Computed values

WRu2In (Fm-3m) | PET-MAD-S 1.6 (machine-learned potential) | lowest Γ-point phonon frequency excluding acoustic modes (imaginary reported as negative): 117.7 cm⁻¹
TlScSe2 (R-3m, no. 166) | hybrid DFT (HSE06) | V/N: 26.2 Å³ per atom
ordered Hf0.5Zr0.5O2 (I-4m2, no. 119) | DFT (PBEsol) | calculated band gap: 4.03 eV
ScAl2N3 (I-4m2, no. 119) | DFT (PBEsol) (remark: doubtful) | hole eff. mass (directional harmonic avg.): 1.750 m0
ordered In0.25Ga0.5Al0.25As(11-20) surface (R3m, no. 160), 6.2 Å thick | AM05 | surface EA: 4.55 eV
TaNi2 (I4/mmm, no. 139) | DFT (PBE) | net magnetization: 0.00 μB/atom
NaReN2 (P-6m2, no. 187) | DFT (r2SCAN) | calculated band gap: 0.25 eV
NaAl(AsO4)F (C2/c, no. 15) | DFT (r2SCAN) | calculated band gap: 4.76 eV